Simulation summary

| Compound | Symmetry | System | Theory | Remark | Result |
|---|---|---|---|---|---|
| Pr₆Fe₁₃As | I4/mcm | - | r2SCAN | 4f levels left out | computed band-gap energy 0.0 eV |
| alpha-terbium(III) sulfide | - | - | HSE06+D3 | - | formation energy per atom -2.5 eV per atom |
| Y₅Ru₂Sn | I4/mcm | - | r2SCAN | - | B 62.1 GPa |
| CaMgGa₆ | Pmm2 | - | r2SCAN | - | interband imaginary permittivity ε″ at 3 eV 19; interband imaginary permittivity ε″ at 5 eV 3.8 |
| Ba₆As₂ON | P2₁/c | - | r2SCAN+rVV10 | - | plasma frequency 1.70 eV; Fermi velocity vF (rms) 2.80 ×10⁵ m/s; electrical resistivity times electron MFP 49.9 ×10⁻¹⁶ Ω m²; lowest plasma frequency ωp 1.41 eV; ħω_p (max) 2.08 eV; figure of merit ρλ along the optimal transport axis 35.0 ×10⁻¹⁶ Ω m² |
| CaLaMg | I4mm | - | r2SCAN | - | electronic DOS at the Fermi energy 1.07 per eV per atom |
| Al4SnSiTe2 | I-4 | - | mBEEF | doubtful | electron effective mass 0.38 m₀ |
| P63/mmc Ta2AlC(0001) on Pnma Ca2Ge(001) | - | - | r2SCAN+rVV10 with HSE06 band edges | this method failed a lab check: a barrier's change between two metals on one substrate | Schottky barrier to the conduction band 0.67 eV; Schottky barrier to the valence band 0.03 eV |
| LaFeTeO₆ | P3̄1c | - | r2SCAN+U | - | La root mean square displacement (1D RMSD) at 298 K 0.081 Å; Fe root mean square displacement (1D RMSD) at 298 K 0.074 Å; Te root mean square displacement (1D RMSD) at 298 K 0.062 Å; O root mean square displacement (1D RMSD) at 298 K 0.089 Å |
| MnNbO₃ | P1̄ | at 600 K | r2SCAN+U | - | a-axis κph within one 100 nm crystallite 3.0 W/m·K; lattice thermal conductivity along the b axis within a single 100 nm grain 3.0 W/m·K; single-grain lattice thermal conductivity κl (c axis, 100 nm grain) 2.5 W/m·K |
| CsLiZnO₂ | I4̄m2 | - | MACE-MPA-0+D3(BJ) (machine-learned potential) | - | Voigt–Reuss–Hill shear modulus 25.46 GPa; Young's modulus E in the Hill approximation 64.46 GPa; c11 119.5 GPa; c12 14.56 GPa; c13 20.77 GPa; c33 71.12 GPa |
| SrMg₂Si₂ | I4/mmm | - | SevenNet-l3i5 (machine-learned potential) | - | c44 22.77 GPa; νH 0.309; longitudinal acoustic velocity (polycrystalline average) 5.248 km/s; polycrystalline transverse sound velocity 2.761 km/s; Debye temperature ΘD from the average sound velocity 324.8 K |
| In₂MoO₆ (110) surface | P4₂/mnm | outermost layer O, subsurface 2 O, from the bulk band edges | HSE06 | - | E_vac − E_CBM 6.0 eV |
| Pb₂Sn₂SeS₃ | Cmmm | - | N12 | - | formation energy per atom -0.4 eV per atom |
| Bi₂O₂ICl (001) surface | P4/nmm | - | r2SCAN+rVV10 | - | surface energy σ 0.1 J m⁻² |
| In₅SnSb₃Te | P1 | - | Boltzmann equation in the hybrid HSE06 | - | coherence fraction κC/κL at room temperature (HSE06, BTE) 1.66 %; mean ratio of phonon linewidth to phonon frequency at room temperature from the Boltzmann equation with HSE06 force constants 1.22 % |